Computed values

When GaLuB2O6 (R-3, No. 148) is calculated with PET-OMAD-S (machine-learned potential) (remark: without LO-TO splitting), the top optical phonon is 1204 cm-1.
When intermetallic Mg5Rh4Pt (P4/mmm, No. 123) is calculated with DFT-r2SCAN, the states at Fermi level with spin-orbit coupling is 0.39 per eV per atom and the cohesive energy with spin-orbit coupling is 4.03 eV/atom.